DFT results

| Crystal | Symmetry | Case | Functional | Remark | Result | experiment |
|---|---|---|---|---|---|---|
| samarium molybdenum oxide (Sm7Mo7O30) | R-3, rhombohedral | temperature: 300 | r2SCAN+U | without scattering by spins | phonon thermal conductivity κph in the direction where it is highest, from the Boltzmann equation with r2SCAN+U at 300 K 1.72 W m⁻¹ K⁻¹; average κL at 300 K without isotope scattering (r2SCAN+U, phonon BTE) 1.70 W m⁻¹ K⁻¹; a-axis lattice thermal conductivity κ_lat at 300 K (r2SCAN+U, phonon BTE) 1.72 W m⁻¹ K⁻¹; b-axis κL at 300 K from the phonon BTE with r2SCAN+U 1.72 W m⁻¹ K⁻¹; c-axis lattice thermal conductivity at 300 K from the Boltzmann transport equation with r2SCAN+U 1.64 W m⁻¹ K⁻¹ | - |
| Ag3Au2Zn | Cmmm | - | r²SCAN | metallic, and in good metals electrons carry most of the heat | B/G 4.46; longitudinal wave speed cL 3.48 km/s; transverse acoustic velocity 1.44 km/s; average acoustic velocity 1.63 km/s; ΘD 190 K; minimum lattice contribution to the thermal conductivity 0.54 W m⁻¹ K⁻¹ | - |
| Ti2SiGe3 | C222, orthorhombic | Si-site Sn, 1 in every 6 substituted | HSE06 | - | near-Fermi-level density of states (DOS, window half-width ≈ 0.4 eV) 0.293 states/eV per atom | - |
| K2BiSi3O9 | R3, rhombohedral | - | r²SCAN | - | NN Si–O separation 1.59 Å; NN Bi–O separation 2.11 Å; NN K–O separation 2.61 Å | - |
| manganese zinc cobalt selenide (MnZnCo2Se4) | P-42m, tetragonal | - | r²SCAN | doubtful: the cells may be in different spin or electronic states, so their differences needn't come from the stated change | E_f -0.43 eV per atom | - |
| pyrochlore Gd2Sn2O7 | - | at T = 600 K | r²SCAN | - | frequency below which phonons contribute 50% of κL 49 cm⁻¹; frequency below which phonons contribute 90% of κL 223 cm⁻¹ | - |
| DyTi2Ga4 | I4/mmm | - | r²SCAN | - | elastic stiffness C11 200 GPa; elastic stiffness C12 81.4 GPa; elastic stiffness C13 50.2 GPa; elastic stiffness C33 173 GPa; elastic stiffness C44 46.7 GPa; elastic stiffness C66 98.5 GPa | - |
| LaMgSn2 | P4/mmm | - | r²SCAN | - | n(Sn 5p) per atom summed over filled states 2.8; band center ε_5p − EF of occupied Sn states -2.34 eV | - |
| BaCu2Ge | P63/mmc | - | HISS | - | near-Fermi-level density of states (DOS, window half-width ≈ 0.2 eV) 0.253 states/eV per atom | - |
| β-SnSe | Cmcm | - | LDA | doubtful: it includes the strain energy of another functional's geometry | E_f -0.41 eV per atom | formation enthalpy = -94.5 kJ/mol, or -0.49 eV/atom (β, 298 K) |
| MnZrF6·5H2O | C2, monoclinic | - | r2SCAN+U+rVV10 | - | maximum local magnetic moment 4.25 μ_B; μ0M 0.00 T; lowest energy among non-FM spin configurations, referenced to FM -1 meV per magnetic atom | - |
| gallium aluminum phosphide (Ga3AlP4) | P-43m, cubic | P-site O | r2SCAN with HSE06 band edges | - | transition level ε(+1/0) measured from the VBM 1.25 eV; transition level ε(+1/0) measured down from the CBM 1.05 eV; transition level ε(0/-1) measured from the VBM 1.66 eV; transition level ε(0/-1) measured down from the CBM 0.64 eV | - |